DFT results

Q: What does r2SCAN give for KAlF4 (P4/mbm) (remark: has imaginary modes)?
A: The electronic dielectric constant is 1.94, the index of refraction is 1.39, the birefringence δ is 0.011, the electronic zero-frequency reflectivity R(0) is 0.027, the αel is 4.43 Å³ per formula unit and the highest polar LO phonon frequency is 768 cm^-1.

Q: What does r2SCAN give for beta1-Cu3Al (Fm-3m)?
A: The total e–ph coupling constant is 0.30, the percentage of the electron-phonon coupling constant λ from the three lowest branches is 58 %, the Tc is 0.00 K, the Tc^aniso is 0.00 K, the electronic specific heat coefficient γ including electron-phonon enhancement is 3.1 mJ/(K² mol of formula units) and the Fermi-level density of states g(EF) summed over spin is 0.26 per eV per atom.